Calculated properties

## monoclinic F$_3$O$_2$PbV [Cc]
GGA-PBE results
formation energy: -2.39 eV/atom

## rhombohedral InSbTe$_3$ [R3m], sheet, layer number N = 1
PBE+D3(BJ) results
cleavage energy: 0.46 J/m2

## tetragonal GeMoSi(100) surface [I4mm], film thickness 6.6 Å
GGA-PBEsol results
work function: 4.71 eV

## ZnMnS2 [Pna21]
r²SCAN+rVV10 results
calculated least direct gap: 2.78 eV

## hexagonal cadmium sulphide (CdS) [P6$_3$/mmc]
GGA-PBEsol results
lowest optical phonon at the zone centre (negative if imaginary): 60.10 cm⁻¹

## Chevrel LiMo$_6$S$_8$
r²SCAN results
volume: 18.2 Å³/atom

## tetragonal Cd$_2$HgS$_2$Se [I$\bar{4}$m2]
Stillinger-Weber (force field) results
shear modulus (Hill average): 31.90 GPa
Young's modulus (Hill average): 81.41 GPa
elastic constant C11: 106.0 GPa
elastic constant C12: 31.78 GPa
elastic constant C13: 43.74 GPa
elastic constant C33: 95.05 GPa

## Ni4As3Bi [Imm2], (100) surface, 5.5 Å film
r²SCAN results
remark: doubtful: it includes the strain energy of another functional's geometry
surface energy: 0.91 J/m2

## D022 niobium trialuminide
phonons alone in PBEsol, at 300 K results
mean free path of electrons at 300 K: 42.2 nm

## hexagonal Rb$_3$Sb$_7$ [P6$_3$mc]
r²SCAN results
magnetic moment: 0.00 μB/atom

## tetragonal AsGa$_2$KSe$_2$ [P$\bar{4}$m2]
HSE results
calculated least direct gap: 1.72 eV

## Rb5OI2Br [P4/mmm]
r²SCAN+rVV10 results
formation energy: -1.58 eV/atom

## tetragonal BBeZr [I4$_1$md]
PBEsol with the coupling to phonons results
Sommerfeld coefficient γ: 4.51 mJ/(mol K²)

## crystal of GaAs with germanium doping of 10^16.4 per cm³, thermally annealed at 350 °C following 900 °C growth at anion share 0 under hydrogen at 10^−3.5 bar
r²SCAN results
log10 of the solubility per cm³: 20.35
supersaturation: -1.40 eV

## Mn2OsIr3Ga2 [P-4m2]
r²SCAN results
formation energy: -0.39 eV/atom

## K2LiLuCl6 [Fm-3m]
r²SCAN+rVV10 results
shear modulus: 15.3 GPa
Young's modulus: 39 GPa